We ran SOGGA on HfMo5Ga2 (P-4m2) and found that its unit cell volume is 122.9 Å³ and its number of formula units Z is 1.
When hexagonal indium zirconium nitride (In3Zr6N4) (P-6m2) is calculated with r2SCAN, the volume of the conventional unit cell (13 atoms) is 213.5 Å³ and the volume per atom is 16.42 Å³.
We ran optB88-vdW on orthorhombic B2CV3 (Amm2) and found that its unit cell volume is 236.5 Å³, its number of atoms in the cell is 24 and its volume per atom is 9.853 Å³.
When Pr2MnNiO6 (P21/c) is calculated with PBE+U, the unit cell volume is 238.0 Å³, the number of atoms in the cell is 20 and the volume per atom is 11.90 Å³.
When orthorhombic GeMoO4 (Cmmm) is calculated with PBE, the cell volume (Z = 2) is 126.8 Å³ and the volume per atom is 10.57 Å³.
We ran r2SCAN on tetragonal sodium aluminum oxide (NaAlO2) (I-42d) and found that its volume of the unit cell (16 atoms) is 193.9 Å³.
When zinc-blende GeSi is calculated with r2SCAN, the unit-cell volume is 170.4 Å³ and the number of formula units Z is 4.
When monoclinic yttrium lutetium tungsten nitride (Y3LuW4N12) (C2) is calculated with r2SCAN, the cell volume is 599.4 Å³, the number of atoms in the cell is 40 and the volume per atom is 14.99 Å³.